DFT results

Calculations on orthorhombic La4AsSe3 (Cmmm) with r2SCAN+rVV10 yield an elastic constant (C44) of 23.7 GPa, an elastic constant (C55) of 81.4 GPa and an elastic constant (C66) of 23.5 GPa.
Calculations on monoclinic Tl3OF (P21/m) with r2SCAN+rVV10 yield a theoretical least direct gap with spin-orbit coupling of 1.05 eV.